Formula	Symmetry	Case	Theory	Remark	Result
YV2Fe10	No. 71	-	r²SCAN	-	volume per atom 13.4 A^3/atom
Cs2TlAs4P3	No. 9	(010)-oriented surface	r²SCAN+rVV10	-	surface energy σ 0.23 J/m²
AgBiP2S6	No. 2	calculated at 300 K	r²SCAN+rVV10	-	cubic force at classical thermal amplitudes (% of harmonic) 17; percentage of the inverse lifetime of heat-carrying phonons due to four-phonon collisions 14; coherences' conductivity κC as a percentage of total lattice thermal conductivity 23
Ge2TeSe	R3m	temperature: 900, bands: hse06, carriers: electrons, doping: 19	phonons at Γ and the response to a field (r²SCAN+rVV10)	-	AMSET input static dielectric constant ε0 72.6; effective energy of the polar optical phonons 21 meV
BaInGeF	P4/nmm	-	r²SCAN + SOC	The undoped crystal's own electrons and holes change the coefficient by 10 μV/K or more up to 10²⁰ per cm³ at 300 K, up to 10²¹ at 600 K and up to 10²¹ at 900 K, and the second set's often at heavier doping and lower temperature too. Those values, of which some even have their sign reversed, hang on the overlap, and on giving electrons and holes the same relaxation time. r2SCAN can close a real gap. HSE06 gives these bands no gap	ni at room temperature 2e+20 cm^-3; ni at 600 K 2.7e+20 cm^-3; ni at 900 K 3.5e+20 cm^-3
Au2GeBi	No. 166	-	r²SCAN	-	plasma frequency 8.29 eV; r.m.s. Fermi speed 12.0 ×10⁵ m/s; interconnect figure of merit ρλ 8.96 ×10⁻¹⁶ Ω m²; lowest plasma frequency ωp 7.58 eV; maximum plasma frequency 8.62 eV; electrical resistivity times electron mean free path (ρ·λ) for transport along the best axis 8.38 ×10⁻¹⁶ Ω m²
AgZnAsO4	No. 82	-	PBEsol+D3	doubtful: it includes the strain energy of another functional's geometry	formation energy -1.03 eV/atom
LaPdCrO6	No. 163	-	r²SCAN	-	⟨μ_spin(Cr)⟩ including induced moments 1 μB
GdSiO	No. 166	-	r²SCAN	-	magnetization M 0.00 μ_B/atom
P63/mmc NbSe2(0001) on C2/m TaAs2(20-1)	-	-	r²SCAN+rVV10	-	work of separation per unit area 0.610 J/m²; shortest nearest-neighbour distance across the interface 2.64 angstrom; contact potential difference Φ(NbSe2) − Φ(TaAs2) 0.536 eV
AuSiAs	No. 5	holes in the valence band	HSE06 + SOC	-	maximum S²σ/τ at room temperature for abs(S) ≥ 100 μV/K 22 ×10¹⁰ W/(m K² s)
9R-barium ruthenate	No. 166	Ba(3d) photoemission peak, reference: barium, in space group 229	r²SCAN	-	binding energy EB (E_VBM = 0) 779.46 eV; ΔBE -1.04 eV; initial-state contribution to the core-level shift -2.50 eV; screening contribution to ΔEB 1.46 eV
Th2S3-type titanium(III) oxide	-	-	HSE	-	magnitude of the largest Ti magnetic moment within atomic spheres 0.49 μB
Zr9W4B	No. 194	-	r²SCAN	-	volume per atom 19.9 A^3/atom
amorphous Sn66Si27Zn7 oxide	-	-	r²SCAN	a learned potential made the glass	εs 10.802
Ga2AlSb2P	No. 44	-	revPBE0	-	calculated Eg^dir 2.167 eV
Zn6Ga2Al	No. 12	-	r²SCAN	-	calculated band-gap energy 0.00 eV
NaCuAl2O4	R-3m	1 + 1 superlattice	GAM	-	volume per atom 9.8 A^3/atom
Ba8RhPd3	No. 21	-	r²SCAN	-	elastic tensor component C44 7.7 GPa; elastic tensor component C55 8.1 GPa; elastic tensor component C66 7.2 GPa
BaPdSi	No. 198	-	r²SCAN	-	plasma frequency ωp 2.2 eV; ⟨v_F²⟩^(1/2) 0.47 ×10⁶ m/s; Allen–Dynes logarithmically averaged phonon energy 16 meV; coupling-weighted RMS phonon energy 22 meV; λ⟨(ħω)²⟩ 86 meV²; phonon energy ħω where cumulative λ(ω) reaches λ/2 15 meV
B2PSb	No. 160	-	GGA-PBEsol	-	bulk modulus K 129 GPa
La2NiPtZn4	No. 38	-	r²SCAN	-	modulus of rigidity (G) 28.0 GPa; modulus of elasticity 75.1 GPa; Poisson's ratio (μ) 0.34; crystallographic density Dx 8.50 g/cm3; hydrostatic bulk modulus 76.0 GPa; universal elastic anisotropy (AU) 2.2
MnGeTe4	No. 12	-	MS0	doubtful: it includes the strain energy of another functional's geometry	formation energy -0.14 eV/atom
BaCuSF	P4/nmm	Mn on Cu's site, in the growth that favours it most	r²SCAN with HSE06 band edges	-	formation energy at the VBM for charge state 0 1.76 eV; formation energy at the VBM for charge state -1 4.21 eV; formation energy at the VBM for charge state -2 7.24 eV
Fe3Ni3Pd2	No. 65	-	PET-OMat-S (machine-learned potential)	-	volume per atom 12.4 A^3/atom
CsSF5	No. 11	-	HSE	-	calculated lowest direct bandgap 6.76 eV; calculated electronic band gap Eg with SOC included 6.70 eV
In3AlSb4	No. 123	-	MS-B86bl	-	volume per atom 27.0 A^3/atom
rhombohedral Ga2O3(0001)/hexagonal CdS(0001)A interface	-	-	r²SCAN+rVV10 with HSE06 band edges	-	valence band offset (Ga2O3 relative to CdS) -1.08 eV; conduction band offset (Ga2O3 relative to CdS) 1.37 eV
C13H14O6	P-1	-	HSE	-	calculated lowest direct bandgap 4.41 eV; calculated electronic band gap Eg with SOC included 4.40 eV
Fe2Al3Si	No. 227	As at the Al position (AsAl), 1 out of 12	MS-B86bl	doubtful: it includes the strain energy of another functional's geometry	energy of substitution 1.03 eV
Cs2Li2FeO4	No. 2	-	r²SCAN+U	-	hull distance 1 meV/atom; crystallographic density Dx 4.46 g/cm3
BaTiOF4	Pbcm	holes	r²SCAN + SOC	-	largest ratio of power factor to scattering time at room temperature 14 ×10¹⁰ W/(m K² s); largest ratio of power factor to scattering time at 600 K 21 ×10¹⁰ W/(m K² s); largest ratio of power factor to scattering time at 900 K 23 ×10¹⁰ W/(m K² s)